Simulation summary

Task: estimate the r2SCAN result for Ni4CoSc5 [P4/mmm].
Answer: Sc–Co nearest-neighbor distance 2.71 Å and Sc–Ni nearest-neighbor distance 2.72 Å

Q: What does r2SCAN give for Mo5Nb [Cmmm]?
A: The cell volume per atom is 16.0 Å3/atom.

Q: What does r2SCAN+rVV10 give for Na3CePu3S8 [R-3m]?
A: The net spin moment is 1.00 μ_B/atom.

Task: estimate the r2SCAN+rVV10 result for GaBr2 [Pnna].
Answer: vibrational Helmholtz free energy at 50 K 17 meV per atom, vibrational Helmholtz free energy at 100 K 8 meV per atom, vibrational Helmholtz free energy at 200 K -26 meV per atom, vibrational Helmholtz free energy at 298 K -70 meV per atom, vibrational Helmholtz free energy at 600 K -252 meV per atom and vibrational Helmholtz free energy at 1000 K -553 meV per atom

Q: What does r2SCAN with HSE06 band edges give for Mg on Cu's site in AgCu2PS4 [Pmn21] (in the growth that favours it most) (remark: further charges may be stable)?
A: The E_f(q = +1, E_F = E_VBM) is 0.07 eV, the E_f(q = 0, E_F = E_VBM) is 2.08 eV and the E_f(q = -1, E_F = E_VBM) is 4.03 eV.

Task: estimate the SCAN result for CuNa2Cl3 [I4/mmm].
Answer: effective mass of electrons 0.40 mₑ

Q: What does r2SCAN give for KCsF3 [P21/m]?
A: The cell volume per atom is 20.8 Å3/atom.

Task: estimate the r2SCAN result for Ir2Na3O6 [R-3].
Answer: net spin moment 0.00 μ_B/atom